{"compound": "orthorhombic InZn₅Sr₁₂", "space_group": "Immm", "method": "r2SCAN", "⟨q_Bader⟩(Sr) [e]": 1.00, "⟨q_Bader⟩(Zn) [e]": -1.85, "⟨q_Bader⟩(In) [e]": -2.76}
{"compound": "orthorhombic ZnAu₂Ag₅", "space_group": "Pbam", "method": "r2SCAN", "⟨q_Bader⟩(Ag) [e]": 0.08, "⟨q_Bader⟩(Au) [e]": -0.45, "⟨q_Bader⟩(Zn) [e]": 0.50}